## K2VCl5Br (I4mm), on the lattice of Tl2VCl5Br
PBEsol results
near-Fermi-level density of states (DOS, window half-width ≈ 0.2 eV): 0.681 states/eV per atom
DOS spin polarization near EF: 100 %
largest atomic spin magnetic moment: 1.000 Bohr magnetons

## Sc6CoCu5 (Immm)
r2SCAN results
d(log moment)/d(log volume): 1.89
bulk modulus: 94.6 GPa

## ZnTe, complex of Te-site N and a Zn vacancy defect (NTe–VZn)
HSE06 results
remark: N_Te–v_Zn(+2) can rearrange into a lower defect; the host may rearrange around N_Te–v_Zn(+2); N_Te–v_Zn can rearrange into a lower defect
net spin moment at charge +2: 1 Bohr magnetons

## C16H12CdN10S2 (P-1)
r2SCAN+rVV10 results
bulk modulus: 15 GPa